DFT results

Formula, Space group, Functional, Result
HfMo3C4, Cmmm, PET-OMat-S (machine-learned potential), cell volume V (Z = 2) 173.9 Å³
IrPtRu₂Si₄, #6, MACE-MPA-0 (machine-learned potential), cell volume V 114.5 Å³; number of formula units Z 1
BaCaMgN₄W, #2, r2SCAN meta-GGA, cell volume V 503.4 Å³; number of formula units Z 4
AlLiPt₃Si₅, #44, r2SCAN meta-GGA, cell volume V 300.0 Å³; number of atoms in the cell 20; volume per atom 15.00 Å³
ilmenite-type AgO₃Sb, -, HSE06 hybrid DFT, "cell volume V (hexagonal axes, Z = 6) 419.4 Å³"
BaZnP2O7, P-1, HSE06 hybrid DFT, cell volume V 295.0 Å³; number of atoms in the cell 22
BiCoO₆SbSr, #61, r²SCAN+U, cell volume V (80 atoms) 1146 Å³
ordered Hf₀.₂₅Zr₀.₇₅O₂, #6, r2SCAN meta-GGA, cell volume V (12 atoms) 120.5 Å³
C15 LaRh₂, #227, DFT (PBEsol), cell volume V (24 atoms) 435.3 Å³
GeIrLa, #129, r2SCAN meta-GGA, cell volume V 133.5 Å³; number of atoms in the cell 6
BrClHNa, #8, PET-OMAD-S (machine-learned potential), cell volume V 205.8 Å³; number of formula units Z 2
Fr2RaZn3F12, R-3m, r2SCAN meta-GGA, "cell volume V (hexagonal axes, Z = 3) 916.4 Å³"
breithauptite (NiSb), -, revTPSS, cell volume V 68.28 Å³; number of atoms in the cell 4
CaCdMg₂O₄, #8, r2SCAN meta-GGA, cell volume V (Z = 2) 229.8 Å³; volume per atom 14.36 Å³
O₆Si₂Ti, #21, DFT (PBE), cell volume V 287.8 Å³; number of formula units Z 2
As₂₆IIn₂₆Na, #160, HSEsol, cell volume V (hexagonal axes) 4538 Å³; number of atoms in the cell 162; volume per atom 28.01 Å³
Ga₂N₄ScY, #123, PET-OMAD-S (machine-learned potential), cell volume V (8 atoms) 91.48 Å³; volume per atom 11.43 Å³
C₂FeHf₂V₃, #99, r2SCAN meta-GGA, cell volume V 106.2 Å³; number of atoms in the cell 8
LaO₂SV, #123, SevenNet-l3i5 (machine-learned potential), cell volume V (5 atoms) 74.80 Å³; volume per atom 14.96 Å³
Mn2RuSe4, C2/m, r2SCAN meta-GGA, cell volume V 270.9 Å³; number of formula units Z 2; volume per atom 19.35 Å³
Au2AgCu2Zn2, C2/m, r2SCAN meta-GGA, cell volume V (14 atoms) 205.2 Å³
Cu2TaNbO6, C2, r²SCAN+U, cell volume V (20 atoms) 303.8 Å³
LiTi₃, #123, HSE06 hybrid DFT, cell volume V (4 atoms) 73.05 Å³
Ag₂IrRh, #156, r2SCAN meta-GGA, cell volume V 61.84 Å³; number of atoms in the cell 4; volume per atom 15.46 Å³
Ge₃Pb₃Si₄, #44, DFT (PBE), cell volume V (Z = 2) 547.8 Å³
CaLa₂OSn, #123, DFT (PBEsol), cell volume V (5 atoms) 120.0 Å³; volume per atom 24.00 Å³
O₄SiTl₄, #82, r2SCAN meta-GGA, cell volume V (Z = 2) 399.4 Å³; volume per atom 22.19 Å³
CuGaSeTe, #24, r²SCAN+rVV10, cell volume V 386.7 Å³; number of atoms in the cell 16
O₅Sn₃Ti, #99, r2SCAN meta-GGA, cell volume V 135.5 Å³; number of formula units Z 1; volume per atom 15.05 Å³
AgAu₄, #139, HSE06 hybrid DFT, cell volume V (Z = 2) 176.0 Å³
Ir₂ZnZr, #225, r2SCAN meta-GGA, cell volume V (16 atoms) 250.2 Å³; volume per atom 15.64 Å³
alpha-SiZr, -, PET-OMAD-S (machine-learned potential), cell volume V (Z = 4) 138.3 Å³; volume per atom 17.28 Å³